Simulation summary

Within DD-r2SCANH with spin-orbit coupling, wurtzite AgBr (P6_3mc, #186) is found to have an excess of the least direct gap over the band gap by DD-r2SCANH of 0.00 eV. Within DFT-PBEsol, tetragonal intermetallic Pd2Cu (I4/mmm, #139) (on the lattice of Au2Cu) is found to have a lowest optical phonon at the zone centre (negative if imaginary) of 104.9 cm⁻¹, a resistivity from phonons at 300 K (in the basal plane) of 10.08 μΩ cm, a resistivity from phonons at 300 K (along c) of 11.45 μΩ cm, an electron-phonon coupling constant λ of 0.260 and an electrons' mean free path at 300 K of 11.83 nm. Within DFT-r2SCAN, Na4In3AsS8 (R-3m) is found to have a mean electron effective mass of 0.45 electron masses. Within r2SCAN+rVV10 with HSE06 band edges, Nd at the Cd position in monoclinic Ag2CdSnSeS3 (Cm, #8) (remark: 4f levels left out) is found to have a transition level above valence band (+1/0) of 1.11 eV and a transition level below conduction band (+1/0) of 0.02 eV. Within r2SCAN+rVV10, monoclinic silver tin telluride Ag2Sn3Te4 (C2/m, #12) is found to have an elastic constant (C46) of 17.9 GPa. monoclinic RbTbP4O12 (P2_1/c, #14) was studied in DFT-r2SCAN, where its mean Bader charge (Rb) equals 0.91 e, its mean Bader charge (Tb) equals 2.38 e, its mean Bader charge (P) equals 3.87 e and its mean Bader charge (O) equals -1.57 e. trigonal ordered Ge0.75Si0.25O2 (P3_221, #154) was studied in DFT-r2SCAN (remark: signs depend on the cell's orientation), where its piezoelectric stress coefficient (e11) equals -0.23 C/m² and its piezoelectric stress coefficient (e14) equals 0.15 C/m². monoclinic yttrium gold silicide YAu3Si2 (001) (C2/m, #12) (Au termination above Au and Si) was studied in DFT-r2SCAN, where its outer atoms move out from slab middle (Au) equals -0.06 Å. P-type transport in monoclinic barium tantalum nitride BaTa2N4 (Cc, #9) was studied in r2SCAN with spin–orbit coupling, where its Seebeck coefficient at 900 K (doping 1e+18 per cm³) equals 784 μV/K, its Seebeck coefficient at 900 K (doping 1e+19 per cm³) equals 586 μV/K, its Seebeck coefficient at 900 K (doping 1e+20 per cm³) equals 388 μV/K and its Seebeck coefficient at 900 K (doping 1e+21 per cm³) equals 193 μV/K. rhombohedral barium tin sulfide Ba4SnS5 (R-3m, #166) was studied in DD-r2SCANH with spin-orbit coupling, where its excess of the least direct gap over the band gap by DD-r2SCANH equals 0.43 eV. N substituting for O (next to 1 Si) in HfTi2SiO8 (P2) (1 in 16) was studied in RS-DDH, where its calculated widest gap near the Fermi level equals 3.131 eV, its calculated gap between filled and empty levels equals 3.131 eV, its net spin moment of the cell equals 1 μB and its largest spin moment on one atom equals 0.663 μB. Holes in BiSb7Te12 (C2/m) was studied in r2SCAN with spin–orbit coupling (remark: The undoped crystal's own electrons and holes change the coefficient by 10 μV/K or more up to 10¹⁸ per cm³ at 300 K, up to 10¹⁹ at 600 K and up to 10²⁰ at 900 K, and the second set's often at heavier doping and lower temperature too. Those values hang on the gap, and on giving electrons and holes the same relaxation time. r2SCAN usually makes a gap too narrow. In the DFT code and without spin-orbit coupling, HSE06 gives these bands a gap of 0.48 eV), where its Seebeck coefficient at 300 K (doping 1e+18 per cm³) equals 275 μV/K, its Seebeck coefficient at 300 K (doping 1e+19 per cm³) equals 288 μV/K, its Seebeck coefficient at 300 K (doping 1e+20 per cm³) equals 116 μV/K and its Seebeck coefficient at 300 K (doping 1e+21 per cm³) equals 23 μV/K.